First-principles data

r²SCAN gives CaAgVO4 [No. 62] (300 K) an intragranular κ_lat along the b axis (grain size 100 nm) of 1.4 W/m-K.

r²SCAN+rVV10 gives RbSc5Te8 [No. 12] (300 K) a κL ∥ a (within one 100 nm grain) of 0.61 W/m-K, an intragranular κ_lat along the b axis (grain size 100 nm) of 1.4 W/m-K and a grain-interior phonon thermal conductivity parallel to c at 100 nm grain size of 0.51 W/m-K.

r²SCAN+rVV10 predicts that PbCl2-type barium bromide chloride (300 K) has a κL ∥ a (within one 100 nm grain) of 0.69 W/m-K, an intragranular κ_lat along the b axis (grain size 100 nm) of 0.78 W/m-K and a grain-interior phonon thermal conductivity parallel to c at 100 nm grain size of 0.49 W/m-K.

r²SCAN gives LiSrC3O3N3 [No. 15] (600 K) a κL ∥ a (within one 100 nm grain) of 1.4 W/m-K, an intragranular κ_lat along the b axis (grain size 100 nm) of 1.3 W/m-K and a grain-interior phonon thermal conductivity parallel to c at 100 nm grain size of 0.86 W/m-K.

r²SCAN+rVV10 predicts that Rb2LuScS4 [No. 164] (300 K) has a κL ∥ a (within one 100 nm grain) of 3.8 W/m-K, an intragranular κ_lat along the b axis (grain size 100 nm) of 3.8 W/m-K and a grain-interior phonon thermal conductivity parallel to c at 100 nm grain size of 1.3 W/m-K.

r²SCAN predicts that loellingite iron diarsenide (600 K) has a κL ∥ a (within one 100 nm grain) of 12 W/m-K, an intragranular κ_lat along the b axis (grain size 100 nm) of 12 W/m-K and a grain-interior phonon thermal conductivity parallel to c at 100 nm grain size of 14 W/m-K.

r²SCAN+U gives Ca2MnWO6 [R3] (at 600 K) a κL ∥ a (within one 100 nm grain) of 2.1 W/m-K, an intragranular κ_lat along the b axis (grain size 100 nm) of 2.1 W/m-K and a grain-interior phonon thermal conductivity parallel to c at 100 nm grain size of 1.6 W/m-K.

r²SCAN+U gives BaMnIrO6 [No. 149] (600 K) a κL ∥ a (within one 100 nm grain) of 2.7 W/m-K, an intragranular κ_lat along the b axis (grain size 100 nm) of 2.7 W/m-K and a grain-interior phonon thermal conductivity parallel to c at 100 nm grain size of 1.4 W/m-K.

r²SCAN+rVV10 predicts that BiIn2SbTe4 [No. 10] (300 K) has a κL ∥ a (within one 100 nm grain) of 1.2 W/m-K, an intragranular κ_lat along the b axis (grain size 100 nm) of 1.4 W/m-K and a grain-interior phonon thermal conductivity parallel to c at 100 nm grain size of 1.1 W/m-K.

r²SCAN gives Hf2ZrN4 [No. 63] (600 K) a κL ∥ a (within one 100 nm grain) of 8.0 W/m-K, an intragranular κ_lat along the b axis (grain size 100 nm) of 3.4 W/m-K and a grain-interior phonon thermal conductivity parallel to c at 100 nm grain size of 3.2 W/m-K.

r²SCAN predicts that BeGeN2 [No. 33] (600 K) has a κL ∥ a (within one 100 nm grain) of 13 W/m-K, an intragranular κ_lat along the b axis (grain size 100 nm) of 13 W/m-K and a grain-interior phonon thermal conductivity parallel to c at 100 nm grain size of 14 W/m-K.

r²SCAN+rVV10 predicts that MnFeS2 [No. 115] (600 K) has a κL ∥ a (within one 100 nm grain) of 4.5 W/m-K, an intragranular κ_lat along the b axis (grain size 100 nm) of 4.5 W/m-K and a grain-interior phonon thermal conductivity parallel to c at 100 nm grain size of 0.79 W/m-K.